hexagonal SnTi (P63/mmc) by r2SCAN meta-GGA => conventional cell volume (Z = 2) 88.92 Å³
monoclinic GeTe (P21) by HSE06+D3(BJ) => volume of the unit cell (Z = 2) 114.4 Å³
orthorhombic Ga6LaNi2Pt2 (Amm2) by r2SCAN meta-GGA => unit cell volume 354.2 Å³, number of atoms in the cell 22
orthorhombic AlFeHf (Cmcm) by r2SCAN meta-GGA => cell volume V (Z = 8) 377.0 Å³, volume per atom 15.71 Å³
rhombohedral Hf2N6Nb3Ta (R32) by GGA-PBEsol => unit-cell volume (hexagonal axes, 36 atoms) 386.5 Å³
MnFeB3 (Cmcm) by r2SCAN meta-GGA => volume of the conventional unit cell 157.6 Å³, number of formula units Z 4, volume per atom 7.880 Å³
triclinic Br4ClILu2 (P1) by r²SCAN+D3(BJ) => unit cell volume 275.3 Å³, number of formula units Z 1, volume per atom 34.42 Å³
orthorhombic GaInS2 (Pmn21) by GGA-PBEsol => unit cell volume 170.7 Å³, number of atoms in the cell 8
rhombohedral HgNa4P2 (R-3m) by GGA-PBEsol => volume of the unit cell (hexagonal axes) 544.9 Å³, number of atoms in the cell 21
monoclinic GdHO2 (P21/m) by r2SCAN meta-GGA => cell volume (8 atoms) 92.80 Å³, volume per atom 11.60 Å³
tetragonal Ba4CrO5 (P4/nmm) by r²SCAN+U => conventional cell volume (Z = 2) 382.8 Å³
CaHf(SO4)3 (R3c) by r2SCAN meta-GGA => unit cell volume (hexagonal axes, 102 atoms) 1632 Å³
delafossite CuInO2 (R-3m) by DFT-LDA => unit cell volume (hexagonal axes) 158.3 Å³, number of atoms in the cell 12
orthorhombic Ba2Pd3Y (Cmcm) by r2SCAN meta-GGA => unit cell volume 672.5 Å³, number of atoms in the cell 24, volume per atom 28.02 Å³
elpasolite Cs2NaYBr6 (Fm-3m) by r²SCAN+rVV10 => unit cell volume 1409 Å³, number of formula units Z 4
monoclinic FeNb2Se4 (C2/m) by r2SCAN meta-GGA => unit cell volume 276.8 Å³, number of formula units Z 2